First-principles data

Formula, Symmetry, experiment, Functional, Result
parawollastonite-type cadmium metasilicate, -, density 4.928 g/cm³, DFT-r2SCAN, formation energy relative to the convex hull 0.0 meV per atom; cohesive energy 5.22 eV per atom; volumetric mass density 4.92 g/cm3
SiB3, Imma, density 2.52 g/cm³ (orthorhombic), DFT-r2SCAN, formation energy relative to the convex hull 0.0 meV per atom; cohesive energy 5.85 eV per atom; volumetric mass density 2.47 g/cm3
monoclinic Cs2EuP2O7, "C2/c, monoclinic", -, DFT-r2SCAN, formation energy relative to the convex hull 0.0 meV per atom; cohesive energy 5.21 eV per atom; volumetric mass density 4.72 g/cm3
orthorhombic La3BiTe6, "Cmc21, orthorhombic", -, r2SCAN+rVV10, formation energy relative to the convex hull 87 meV per atom; cohesive energy 4.42 eV per atom; volumetric mass density 6.23 g/cm3; SOC-corrected formation energy -1.377 eV per atom
tetragonal Nb2Ir2InBi, "I-42d, tetragonal", -, DFT-r2SCAN, formation energy relative to the convex hull 21 meV per atom; cohesive energy 5.70 eV per atom; volumetric mass density 12.09 g/cm3; SOC-corrected formation energy -0.372 eV per atom
monoclinic C22H27Cl2NSn, "C2, monoclinic", -, r2SCAN+rVV10, formation energy relative to the convex hull 161 meV per atom; cohesive energy 4.69 eV per atom; volumetric mass density 1.57 g/cm3; SOC-corrected formation energy -0.093 eV per atom
Ag6Ge2O7, P21, -, DFT-r2SCAN, formation energy relative to the convex hull 17 meV per atom; cohesive energy 3.80 eV per atom; volumetric mass density 6.89 g/cm3
Pb3TiO6, Cmc21, -, r2SCAN+rVV10, formation energy relative to the convex hull 113 meV per atom; cohesive energy 4.90 eV per atom; volumetric mass density 8.36 g/cm3; SOC-corrected formation energy -1.677 eV per atom